Calculated properties

compound	symmetry	theory	result
lead zirconate (PbZrO3)	#46	PBEsol	unit cell volume (20 atoms) 304.8 Å³
Co2B2O3Se3	#143	r2SCAN+rVV10	unit cell volume (Z = 4) 596.4 Å³
indium vanadate (InVO4)	#141	r2SCAN	unit cell volume (Z = 4) 293.3 Å³; volume per atom 12.22 Å³
CaAl2Ge2 (calcium aluminum germanide)	#164	rev-vdW-DF2	unit cell volume 110.1 Å³; number of atoms in the cell 5